Computed values

Task: estimate the r²SCAN+rVV10 result for CuInI3Br (P1).
Answer: calculated lowest direct energy gap with spin–orbit effects 1.43 eV

Q: What does r²SCAN+rVV10 give for KTl3In2I6 (C2/m)?
A: The calculated minimum direct energy gap is 2.08 eV and the calculated E_g (with SOC) is 1.89 eV.

Q: What does ensemble Monte Carlo (on r²SCAN's valleys corrected by HSE06) give for CdSiSe2S (C2221) (bands: hse06, direction: fastest, kelvin: 300, field: 100, length: 50)?
A: The electron peak velocity v_peak is 1.41 10⁷ cm/s, the field E at which electron v_d reaches 90% of v_max is 57 kV/cm, the electric field at peak electron drift velocity is 76 kV/cm, the electron velocity roll-off from the peak field E_p to 2E_p is 34 %, the electron drift velocity at 100 kV/cm is 1.29 10⁷ cm/s and the average carrier energy for electrons under a 100 kV/cm applied field is 0.328 eV.

Task: estimate the r2SCAN result for LaGa6 (P4/nbm).
Answer: electric field gradient V_zz at La -1.99 ×10²¹ V/m², asymmetry parameter η of the La EFG tensor 0.00, unsigned quadrupole coupling constant (QCC) of La 9.92 MHz and frequency of the uppermost La NQR line 2.13 MHz

Task: estimate the r2SCAN result for Sr3Mn2Sn7 (Cmmm).
Answer: magnetic moment per atom 0.0 Bohr magnetons per atom

Q: What does r2SCAN give for CsHg8 (I4/mmm)?
A: The E_form is -0.1 eV atom⁻¹.

Task: estimate the r2SCAN result for MgAgAu2 (Fm-3m).
Answer: Ag-4d N(E_F) per eV per Ag atom 0.045 and Au-5d N(E_F) per eV per Au atom 0.049

Task: estimate the r2SCAN result for dicalcium silicate (P21/m).
Answer: E_form -3.3 eV atom⁻¹
When Ca2SiO4 (phase not stated) is measured, the formation enthalpy is -538 kcal/mol, or -3.333 eV/atom (298 K).

Task: estimate the r²SCAN+rVV10 result for amorphous Al57Si26B17 oxide (remark: a learned potential made the glass).
Answer: gravimetric density 2.666 g cm⁻³, tensile modulus 99.385 GPa, cation coordination number (mean) 4.132, average bond length 1.708 Å and formation energy per atom (E_form) -2.999 eV atom⁻¹

Q: What does PBEsol give for ordered AgInS1.5Te0.5 (C2) (remark: doubtful: the gap is so narrow that the bands may be inverted)?
A: The directional harmonic mean hole mass ⟨1/m_h*⟩⁻¹ is 0.115 mₑ.

Q: What does r2SCAN give for ScZr2C2 (Immm)?
A: The interband contribution to ε_2 at 3 eV is 10 and the interband contribution to ε_2 at 5 eV is 9.8.

Q: What does r²SCAN+SOC give for Ag2CdSiTe2Se2 (Fmm2) (remark: The undoped crystal's own electrons and holes change the coefficient by 10 μV/K or more up to 10¹⁸ per cm³ at 600 K and up to 10¹⁹ at 900 K, and the second set's often at heavier doping and lower temperature too. Those values, of which some even have their sign reversed, hang on the gap, and on giving electrons and holes the same relaxation time. r2SCAN usually makes a gap too narrow. HSE06 gives these bands a gap of 0.91 eV)?
A: The undoped Seebeck coefficient α at 300 K (scattering rate ∝ DOS) is -746 uV/K, the undoped Seebeck coefficient α at 600 K (scattering rate ∝ DOS) is -364 uV/K and the undoped Seebeck coefficient α at 900 K (scattering rate ∝ DOS) is -234 uV/K.

Q: What does r²SCAN+rVV10 give for BiMnSbS4 (P21)?
A: The magnetic moment per atom is 0.0 Bohr magnetons per atom.

Task: estimate the PBEsol result for Ga3PAsSb (Cmc21).
Answer: v_t (polycrystal) 2.798 km s⁻¹ and Debye temperature from elastic wave velocities 322.6 K

Task: estimate the r²SCAN+rVV10 result for Na3MnTi2Te6 (C2/m).
Answer: average volume per atom 27 A^3/atom

Task: estimate the r²SCAN+rVV10 result for a tetragonal molybdenum disilicide (110)/cubic copper(111) junction, fit 3.
Answer: work of separation (WoS) 3.25 J/m2, d_min (film–substrate) 2.32 Å and contact potential -0.749 eV